First-principles data

According to PET-OMat-S (machine-learned potential), tetragonal Rb₂MnBr₄ [I4/mmm] (remark: not the ground state) has a unit cell volume of 502.6 Å³, a number of atoms in the cell of 14 and a volume per atom of 35.90 Å³.
According to r2SCAN meta-GGA, rhombohedral Ta₃Mo₂C₄ [R-3m] has a unit cell volume (hexagonal axes, 27 atoms) of 312.1 Å³.
At the MACE-MPA-0 (machine-learned potential) level, Mg2Hg2S3Se [R3m] shows a conventional cell volume (hexagonal axes) of 626.7 Å³, a number of atoms in the cell of 24 and a volume per atom of 26.11 Å³.
At the r2SCAN+rVV10 level, rhombohedral ordered Mg₀.₂Hg₀.₈S [R3m] shows a unit cell volume (hexagonal axes, 30 atoms) of 748.9 Å³.
According to r2SCAN meta-GGA, KGeNbO5 [Pna21] has a unit cell volume (64 atoms) of 997.1 Å³ and a volume per atom of 15.58 Å³.
At the GGA-PBEsol level, trigonal Pt₄Cu₅Al₃ [P3m1] shows a cell volume (Z = 1) of 160.1 Å³.
At the r2SCAN meta-GGA level, HfNb3Pt4Si4 [Pm] shows a unit cell volume of 184.4 Å³ and a number of formula units Z of 1.
At the GGA-PBEsol level, hexagonal Mg₆RhBi₂ [P-62m] shows a unit cell volume (Z = 1) of 201.8 Å³ and a volume per atom of 22.42 Å³.
At the r2SCAN meta-GGA level, rhombohedral PdZnO₂ [R-3m] shows a conventional cell volume (hexagonal axes) of 138.6 Å³ and a number of formula units Z of 3.
At the SCAN level, orthorhombic SnSeS [Imma] shows a cell volume V (Z = 8) of 607.1 Å³.
At the optB86b-vdW level, tetragonal MoAg₂Cu [I4/mmm] shows a unit-cell volume of 123.2 Å³ and a number of formula units Z of 2.
According to r2SCAN meta-GGA, orthorhombic TiBeSi [Pnma] has a cell volume V (Z = 4) of 147.1 Å³.